Simulation summary

CeReN₃ (space group Pm-3m)
functional: r2SCAN
remark: the magnetic order is undecided
maximum local moment m_max: 0.81 μB
magnetization: 0.00 T
absolute value of the spin polarization at EF: 0.0 %

Ba4N7 (space group P-1)
functional: r2SCAN+rVV10
maximum local moment m_max: 0.21 μB
magnetization: 0.00 T
absolute value of the spin polarization at EF: 0.0 %
energy of the lowest non-ferromagnetic order relative to the ferromagnetic state: -17.1 meV per magnetic atom

Hf₆Cu₃Al₄ (space group C2/m)
functional: r2SCAN
maximum local moment m_max: 0.52 μB
magnetization: 0.00 T
absolute value of the spin polarization at EF: 0.0 %
energy of the lowest non-ferromagnetic order relative to the ferromagnetic state: -17 meV per magnetic atom

Zr₆CoAu (space group Pm-3)
functional: r2SCAN
maximum local moment m_max: 1.67 μB
magnetization: 0.00 T
absolute value of the spin polarization at EF: 0.0 %
energy of the lowest non-ferromagnetic order relative to the ferromagnetic state: -65 meV per magnetic atom

Ag₂CuF₄ (space group P2₁/c)
functional: PBE
maximum local moment m_max: 0.67 μB
magnetization: 0.00 T
energy of the lowest non-ferromagnetic order relative to the ferromagnetic state: 0.0 meV per magnetic atom

Li₅Fe₂N₄ (space group C2)
functional: r2SCAN
maximum local moment m_max: 3.14 μB
magnetization: 0.11 T
absolute value of the spin polarization at EF: 89 %
energy of the lowest non-ferromagnetic order relative to the ferromagnetic state: -543 meV per magnetic atom

V₂SnC MAX phase
functional: r2SCAN
remark: the magnetic order is undecided
maximum local moment m_max: 0.29 μB
magnetization: 0.00 T
absolute value of the spin polarization at EF: 0.0 %
energy of the lowest non-ferromagnetic order relative to the ferromagnetic state: -1 meV per magnetic atom

IrBrF₅ (space group P-1)
functional: r2SCAN
maximum local moment m_max: 1.06 μB
magnetization: 0.00 T